{"compound": "SiO2(001) (P41212)/W(100) (Im-3m)", "method": "r²SCAN+rVV10", "remark": "this method missed its lab check", "total (electronic + ionic) out-of-plane dielectric constant of the film": 3.86}